Calculated properties

| crystal | symmetry | theory | volume [Å³/atom] |
|---|---|---|---|
| Na2BaPuCl8 | P2/m, monoclinic | r²SCAN+U | 31 |